Computed values

Zr2CoAu3 (P4mm) was studied in DFT (PBEsol), where its DOS within ~0.2 eV of EF equals 0.551 states/eV per atom, its spin polarization near the Fermi level equals -11.24 % and its maximum atom-resolved spin moment equals 0.863 μ_B.
Within r2SCAN meta-GGA, the Sc_Hf-Ga_Hf associate in HfZrO4 (Pc) (ordered alloy structure) (remark: the host may rearrange around Ga_Hf–Sc_Hf(+1); a lower state of Ga_Hf–Sc_Hf(+1) may be missing; the host may rearrange around Ga_Hf–Sc_Hf(0)) is found to have an E(+/0) - E_VBM of 0.06 eV.